- triclinic Na6P4O10·4H2O (P-1, no. 2): r2SCAN meta-GGA band-gap shift per unit pressure 32.0 meV/GPa, calculated volumetric deformation potential of the energy gap -1.32 eV, calculated volume deformation potential of the minimum direct band gap -1.38 eV, B 41.2 GPa
- monoclinic Cr5Ba5O14 (C2/m, no. 12): r2SCAN+U band-gap shift per unit pressure 5.3 meV/GPa, calculated volumetric deformation potential of the energy gap -0.58 eV, calculated volume deformation potential of the minimum direct band gap -0.47 eV, normalized volume derivative of the magnetic moment, (V/M)(dM/dV) 0.25, B 109 GPa